Calculated properties

compound  symmetry  case  functional  remark  r2SCAN+U phonon thermal conductivity in the b direction at 300 K from the Boltzmann transport equation with one element's atomic mass changed [W/(m·K)]  c-axis lattice thermal conductivity at 300 K from the Boltzmann transport equation in r2SCAN+U with the atomic mass of one element modified [W/(m·K)]
Mg4VO5  I4/m, tetragonal  temperature: 300, mass of: V, mass: 24.3  Boltzmann equation in r2SCAN+U, with V's mass set to 24.3  without scattering by spins  39.20  37.89